{"compound": "In₃Au₃Ba", "space_group": "Pmmn, orthorhombic", "system": "V_Ba⁰, Ba-rich", "method": "r2SCAN meta-GGA", "unrelaxed formation energy [eV]": 3.62}